DFT results

## Y₂Co₃Ru₃B₄ (P6/mmm)
DFT-r2SCAN results
magnetic moment: 0.00 μB per formula unit

## Ru₅RhCo₁₀ (C222)
DFT-r2SCAN results
remark: doubtful; another spin order may be lower
magnetic moment: 22.87 μB per formula unit

## Be₂CrF₆ (P-1)
r2SCAN+U results
total magnetic moment: 0.00 μB/formula unit

## Fe₂TaSi (Fm-3m)
DFT-r2SCAN results
net magnetic moment: 0.00 μB per formula unit

## SrCu3O4 (Cmmm)
DFT-r2SCAN results
net moment per formula unit: 0.00 μB

## Ca₅Al₂Sb₆ (Pbam)
DFT-r2SCAN results
magnetic moment per formula unit: 0.00 μB

## Cr₄Te₅Se₃ (R3)
DFT-r2SCAN results
remark: another spin order may be lower
net magnetic moment per f.u.: 10.91 μB

## CoIr5Si3 (I-4m2)
rev-vdW-DF2 results
remark: doubtful
magnetic moment per formula unit: 0.00 μB

## GaVMoO₇ (P-1)
r2SCAN+U results
magnetic moment per formula unit: 0.00 μB

## Li₅MgSi₂ (P-4m2)
DFT-PBEsol results
magnetic moment: 0.00 μB per formula unit

## U₅Ge₃ (I4/mcm)
DFT-r2SCAN results
total spin moment per formula unit: 17.9 μB

## Sc₄Ir₃Hg₂ (I4/mmm)
DFT-r2SCAN results
total spin moment: 0.00 μB/formula unit

## CoPd (C2/m)
vdW-DF-cx results
remark: another spin order may be lower
total spin moment: 2.18 μB/formula unit

## TmTlTe₂ (R-3m)
DFT-HSE06 results
remark: not the ground state
magnetic moment: 2.00 μB/formula unit

## Li₄Fe₆O₁₁ (P2₁)
DFT-r2SCAN results
magnetic moment: 0.00 μB/formula unit

## Lu₂NbO₅F (P2/c)
DFT-HSE06 results
total spin moment: 0.00 μB per formula unit